DFT results

r2SCAN gives the 193Ir Mössbauer spectrum of Ir3NiB3 in R-3, rhombohedral an isomer shift against Ir metal (Ir) of -0.28 mm/s. r²SCAN+rVV10 predicts that the 193Ir Mössbauer spectrum of IrNbSe4 in Cm, monoclinic has an isomer shift against Ir metal (Ir) of -0.59 mm/s. r2SCAN predicts that the 193Ir Mössbauer spectrum of Hf2IrPd in Cmcm has an isomer shift against Ir metal (Ir) of 2.57 mm/s. r2SCAN gives the 193Ir Mössbauer spectrum of IrFeV6 in Amm2, orthorhombic an isomer shift against Ir metal (Ir) of 2.34 mm/s. r2SCAN predicts that the 193Ir Mössbauer spectrum of ZnIrCoGe in F-43m, cubic has an isomer shift against Ir metal (Ir) of -0.40 mm/s. r2SCAN gives the 193Ir Mössbauer spectrum of IrNi3 in Pm-3m, cubic an isomer shift against Ir metal (Ir) of 0.65 mm/s and a quadrupole splitting (Ir) of 0.00 mm/s. r2SCAN predicts that the 193Ir Mössbauer spectrum of AuIr3LaB in P6/mmm, hexagonal has an isomer shift against Ir metal (Ir) of -0.02 mm/s.